According to DFT-r2SCAN, rhombohedral perovskite lanthanum gallate has a volume of the conventional unit cell (hexagonal axes) of 353.7 Å³ and a number of atoms in the cell of 30.
At the r2SCAN+D3(BJ) level, HfClI3 in P63mc shows a volume of the conventional unit cell of 445.7 Å³, a number of atoms in the cell of 10 and a volume per atom of 44.57 Å³.
At the DFT-PBEsol level, rhodium shows a volume of the conventional unit cell (4 atoms) of 53.98 Å³.
According to DFT-r2SCAN, Na4Cl3Br in Pm-3m has a volume of the conventional unit cell of 185.4 Å³, a number of atoms in the cell of 8 and a volume per atom of 23.18 Å³.
According to DFT-r2SCAN, BaZn2SiGeO7 in P21/m has a volume of the conventional unit cell of 350.7 Å³ and a number of formula units Z of 2.
At the DFT-r2SCAN level, Zr4FeCoP2 in Pm shows a volume of the conventional unit cell of 135.0 Å³, a number of formula units Z of 1 and a volume per atom of 16.87 Å³.
At the r2SCAN+U level, NiZr2O5 in P21/c shows a volume of the conventional unit cell (64 atoms) of 729.0 Å³.
According to DFT-r2SCAN, NaCu2SbS4 in I-42m has a volume of the conventional unit cell (16 atoms) of 346.3 Å³ and a volume per atom of 21.65 Å³.
At the r2SCAN+rVV10 level, cesium hexachlorocerate(IV) in Fm-3m shows a volume of the conventional unit cell (36 atoms) of 1157 Å³.
According to DFT-r2SCAN, AgCu4Zn5 in P4/mmm has a volume of the conventional unit cell (10 atoms) of 130.5 Å³.
At the PET-MAD-S 1.6 (machine-learned potential) level, TaNbAs2 in Imm2 shows a volume of the conventional unit cell of 139.7 Å³ and a number of formula units Z of 2.
At the SCAN level, Hg6SSeTe4 in P3m1 shows a volume of the conventional unit cell (12 atoms) of 382.6 Å³ and a volume per atom of 31.88 Å³.